DFT results

PBE+D3(BJ) gives trigonal GeSSe (P3m1, No. 156) a cell volume of 62.39 Å³, a number of atoms in the cell of 3 and a volume per atom of 20.80 Å³.
r²SCAN+rVV10 predicts that tetragonal ordered PbSn0.5Ge0.5F4 (P4mm, No. 99) has a conventional cell volume (12 atoms) of 180.6 Å³.
PET-OMat-S (machine-learned potential) gives CuCaAlAs2 (Pmmm) a conventional cell volume (Z = 1) of 130.6 Å³ and a volume per atom of 26.11 Å³.
DFT-r2SCAN gives triclinic LiSe (P-1, No. 2) a volume of the conventional unit cell (4 atoms) of 84.06 Å³.
WC gives tetragonal Ca2MgNSb (P4/mmm, No. 123) a volume of the unit cell of 101.6 Å³ and a number of atoms in the cell of 5.
DFT-r2SCAN predicts that Ca2NBr (R-3m) has a unit-cell volume (hexagonal axes, Z = 3) of 245.5 Å³.
DFT-r2SCAN gives tetragonal NaAsF6 (sodium hexafluoroarsenate) (I4/m, No. 87) a unit cell volume of 249.0 Å³, a number of atoms in the cell of 16 and a volume per atom of 15.56 Å³.
PBE0 predicts that fluorite-type praseodymium dihydride has a unit-cell volume of 170.6 Å³ and a number of atoms in the cell of 12.
PET-OMat-S (machine-learned potential) gives chlorargyrite (silver chloride) a unit cell volume (Z = 4) of 175.9 Å³ and a volume per atom of 21.99 Å³.
r²SCAN+rVV10 predicts that monoclinic Zr6Ni2ON (C2/m, No. 12) has a unit cell volume of 319.3 Å³ and a number of atoms in the cell of 20.
r²SCAN+rVV10 predicts that cubic In27SbP26 (F-43m, No. 216) has a conventional cell volume of 5571 Å³, a number of formula units Z of 4 and a volume per atom of 25.79 Å³.
DFT-PBEsol gives rhombohedral Sc2AlCo3 (R-3m, No. 166) a unit cell volume (hexagonal axes) of 247.0 Å³ and a number of formula units Z of 3.
HSE03 gives B2 uranium antimonide a unit cell volume of 53.03 Å³, a number of formula units Z of 1 and a volume per atom of 26.52 Å³.
DFT-PBEsol predicts that Be3Al2Si6O18 beryl has a unit cell volume of 683.2 Å³ and a number of atoms in the cell of 58.
DFT-HSE06 predicts that orthorhombic ordered W2Al0.5Ga0.5 (Cmmm, No. 65) has a volume of the conventional unit cell of 185.3 Å³ and a number of atoms in the cell of 12.
DFT-r2SCAN gives tetragonal NbMo2Al (P42/mmc, No. 131) a volume of the unit cell of 126.7 Å³ and a number of atoms in the cell of 8.
DFT-r2SCAN predicts that YCuMo2O8 (P-1) has a volume of the unit cell (12 atoms) of 152.2 Å³ and a volume per atom of 12.68 Å³.
r²SCAN+D3(BJ) gives tetragonal BeO (beryllium oxide) (P42/mnm, No. 136) a unit-cell volume of 56.32 Å³, a number of formula units Z of 4 and a volume per atom of 7.040 Å³.
DFT-r2SCAN gives cubic Zr3SnO8 (P-43m, No. 215) a unit cell volume of 134.9 Å³ and a number of atoms in the cell of 12.
rVV10 predicts that Fe2Ga2S5 (P-3m1) (remark: not the ground state) has a cell volume V of 173.6 Å³ and a number of formula units Z of 1.
DFT-r2SCAN predicts that monoclinic Sr(OH)2·2H2O (Cm, No. 8) has a volume of the conventional unit cell (Z = 2) of 203.7 Å³.
HSE06+D3 predicts that triclinic GaClF2 (P-1, No. 2) has a cell volume (Z = 4) of 285.9 Å³.
DFT-r2SCAN predicts that monoclinic SrMg6Zn3 (P21/m, No. 11) has a cell volume of 444.4 Å³ and a number of atoms in the cell of 20.
optB88-vdW predicts that alpha-GeTe (R3m) has a unit cell volume (hexagonal axes, Z = 3) of 170.6 Å³ and a volume per atom of 28.44 Å³.
DFT-PBEsol predicts that rhombohedral GaLuO3 (R3, No. 146) has a cell volume V (hexagonal axes, 30 atoms) of 356.3 Å³ and a volume per atom of 11.88 Å³.
DFT-PBEsol predicts that orthorhombic MgTiZnGa (Pmmm, No. 47) has a cell volume V of 62.97 Å³ and a number of formula units Z of 1.
DFT-r2SCAN gives BaGe (P21/c) a conventional cell volume (16 atoms) of 526.6 Å³.
r²SCAN+rVV10 predicts that Cu2FeGaTe4 (I-42m) has a unit cell volume of 423.8 Å³ and a number of formula units Z of 2.
DFT-PBEsol predicts that trigonal BiVO4 (bismuth vanadate) (P3221, No. 154) has a unit cell volume (Z = 3) of 312.3 Å³.
DFT-PBE gives trigonal CdHgZnSe3 (P3m1, No. 156) a volume of the conventional unit cell (6 atoms) of 168.2 Å³.
TM gives cubic PdAuAl2 (Fm-3m, No. 225) a cell volume V (Z = 4) of 237.8 Å³.
MACE-MPA-0 (machine-learned potential) gives tetragonal LaHgPO (P4/nmm, No. 129) a unit cell volume (Z = 2) of 159.6 Å³.